| Crystal | Space group | Theory | Remark | Result |
|---|---|---|---|---|
| CrTiHfN3 | Imm2 | DFT-r2SCAN | another spin order may be lower | total spin moment per formula unit 2.23 μB |
| rhombohedral cadmium manganese tin oxide (Cd2MnSnO6) | R3, no. 146 | DFT-r2SCAN | - | magnetic moment per formula unit 0.00 μB |
| Sc2Ti2CdSb | I4mm | DFT (LDA) | - | total magnetic moment per formula unit 0.00 μB |
| trigonal LiSbTeO6 | P312, no. 149 | DFT-r2SCAN | - | magnetic moment 0.00 μB/formula unit |
| Cs2AgI | Fm-3m | r²SCAN+rVV10 | - | net magnetic moment 0.00 μB per formula unit |
| rhombohedral intermetallic Nb2Co3Ag | R-3m, no. 166 | DFT (LDA) | another spin order may be lower | total spin moment 3.52 μB/formula unit |
| tetragonal intermetallic Gd2Cu3Sn6 | I4mm, no. 107 | DFT-r2SCAN | the magnetic order is undecided | magnetic moment per formula unit 0.12 μB |
| orthorhombic platinum silver oxide (Pt3AgO) | Pmmm, no. 47 | DFT-r2SCAN | the magnetic order is undecided | total magnetic moment 0.33 μB/formula unit |
| orthorhombic SrFeSi2O6 | Ama2, no. 40 | r²SCAN+U | - | total spin moment per formula unit 0.00 μB |
| monoclinic niobium technetium oxide (Nb3TcO10) | C2/m, no. 12 | DFT-r2SCAN | - | total spin moment per formula unit 0.00 μB |
| tetragonal hafnium selenide (Hf3Se2) | I4/mmm, no. 139 | rev-vdW-DF2 | - | magnetic moment 0.00 μB/formula unit |
| CaCl3F12 | R3c | DFT-r2SCAN | - | total magnetic moment 1.00 μB per formula unit |